DFT results

According to r²SCAN, hexagonal elpasolite Cs₂F₆GaNa has a conventional cell volume (hexagonal axes) of 1013 Å³ and a number of formula units Z of 6.

At the GGA-PBE level, trigonal ordered Ga₀.₇₅Al₀.₂₅Sb (P3m1, #156) shows a conventional cell volume (8 atoms) of 239.8 Å³.

At the GGA-PBEsol level, orthorhombic Co₁₃Ir₃ (Cmm2, #35) shows a conventional cell volume (Z = 2) of 356.2 Å³.

According to r²SCAN, orthorhombic Ge₆Mg (Cmcm, #63) has a conventional cell volume of 611.1 Å³ and a number of atoms in the cell of 28.

According to r2SCAN+rVV10, C3H8CaNO7P (P21) has a conventional cell volume (Z = 2) of 377.6 Å³.

At the r2SCAN+rVV10 level, orthorhombic BaSe₄TeTh₂ (Pmc2₁, #26) shows a conventional cell volume (16 atoms) of 485.4 Å³.

According to GGA-PBEsol, orthorhombic Co₄FePd₂Pt₃ (Pmm2, #25) has a conventional cell volume of 129.2 Å³ and a number of atoms in the cell of 10.

According to LDA, alpha-Sn (Fd-3m, #227) has a conventional cell volume (8 atoms) of 271.4 Å³.

At the GGA-PBEsol level, rhombohedral Al₂BaO₆Ti (R32, #155) shows a conventional cell volume (hexagonal axes, 30 atoms) of 322.7 Å³.

According to r2SCAN+rVV10, orthorhombic Cs₄FeI₂O₂ (Immm, #71) has a conventional cell volume (Z = 4) of 1441 Å³.

At the r²SCAN level, rhombohedral Al₄Pt₂Ru (R3m, #160) shows a conventional cell volume (hexagonal axes, 21 atoms) of 314.1 Å³ and a volume per atom of 14.96 Å³.

According to MACE-MPA-0 (machine-learned potential), rhombohedral CoLi₂Mn₃O₈ (R3m, #160) has a conventional cell volume (hexagonal axes) of 431.8 Å³ and a number of formula units Z of 3.

At the r²SCAN level, Ta2V4O9 (P-3c1) shows a conventional cell volume of 328.8 Å³ and a number of formula units Z of 2.

According to HSE06, cubic F₆InKNaRb (F-43m, #216) has a conventional cell volume (Z = 4) of 656.1 Å³.

At the PET-OMat-S (machine-learned potential) level, cubic NiTi₃ (Pm-3n, #223) shows a conventional cell volume (8 atoms) of 120.1 Å³ and a volume per atom of 15.01 Å³.

At the PET-MAD-S 1.6 (machine-learned potential) level, MgBeH2F2 (C2) shows a conventional cell volume of 168.9 Å³ and a number of atoms in the cell of 12.

At the EAM (force field) level, PtCu5Al2 (R-3m) shows a conventional cell volume (hexagonal axes) of 309.5 Å³ and a number of formula units Z of 3.

At the GGA-PBE level, orthorhombic Mn₂Os₅Si₄ (Pbam, #55) shows a conventional cell volume of 306.5 Å³ and a number of atoms in the cell of 22.

According to r²SCAN, tetragonal As₂BaCu₂ (P4/nmm, #129) has a conventional cell volume of 199.0 Å³, a number of formula units Z of 2 and a volume per atom of 19.90 Å³.

According to GFN1-xTB (tight binding), rhombohedral GeSi₃Sn₄ (R3m, #160) has a conventional cell volume (hexagonal axes) of 667.3 Å³, a number of formula units Z of 3 and a volume per atom of 27.80 Å³.

According to HSE06, orthorhombic GeHf₂Si₂W (Cmmm, #65) has a conventional cell volume of 199.6 Å³ and a number of formula units Z of 2.

At the r2SCAN+rVV10 level, tetragonal Br₄Cl₂Cs₂HgTl (I4/mmm, #139) shows a conventional cell volume of 681.0 Å³, a number of formula units Z of 2 and a volume per atom of 34.05 Å³.

According to r²SCAN, Sc2MoGa5 (I4mm) has a conventional cell volume (16 atoms) of 265.6 Å³.

According to r²SCAN, orthorhombic AlLaSm (Pnma, #62) has a conventional cell volume of 352.1 Å³ and a number of atoms in the cell of 12.

At the r²SCAN level, La5Y3 (P4/mmm) shows a conventional cell volume of 292.3 Å³, a number of atoms in the cell of 8 and a volume per atom of 36.54 Å³.

According to GFN1-xTB (tight binding), B7P2As3Sb2 (R3m) has a conventional cell volume (hexagonal axes, Z = 3) of 575.3 Å³ and a volume per atom of 13.70 Å³.

According to r²SCAN, cubic CoGa₄Ir₃ (Im-3m, #229) has a conventional cell volume of 215.7 Å³ and a number of formula units Z of 2.

According to GGA-PBE, orthorhombic Al₂In₃P₂Sb₃ (Imm2, #44) has a conventional cell volume of 589.1 Å³ and a number of formula units Z of 2.

According to r²SCAN, trigonal Al₂GeO₆Sr (P312, #149) has a conventional cell volume (Z = 1) of 123.2 Å³.

According to PET-OMat-S (machine-learned potential), orthorhombic O₅Ta₂ (Pmmn, #59) has a conventional cell volume (Z = 2) of 198.0 Å³.

At the r²SCAN level, YSi2 (P6/mmm) shows a conventional cell volume of 57.43 Å³, a number of formula units Z of 1 and a volume per atom of 19.14 Å³.

According to PET-MAD-S 1.6 (machine-learned potential), In2GaNAs2 (I-4m2) has a conventional cell volume (12 atoms) of 261.4 Å³ and a volume per atom of 21.78 Å³.